With r2SCAN+rVV10 shifted to the HSE06 gap, we obtain for monoclinic CrTe2I (C2/m, monoclinic) a theoretical offset of the absorption onset above the band gap of 0.28 eV, a direct absorption onset at α = 10 μm⁻¹ of 1.52 eV, a direct optical absorption coefficient α at λ = 589 nm of 29 per μm and a photovoltaic efficiency limit of a 0.5 μm film from direct optical transitions of 24.0 %.
Calculations on trirutile-type Li2MoF6 with r2SCAN+U shifted to the HSE06 gap yield a theoretical offset of the absorption onset above the band gap of 3.09 eV, a direct absorption onset at α = 10 μm⁻¹ of 5.39 eV, a direct optical absorption coefficient α at λ = 589 nm of 0.00 per μm and a photovoltaic efficiency limit of a 0.5 μm film from direct optical transitions of 1.9 %.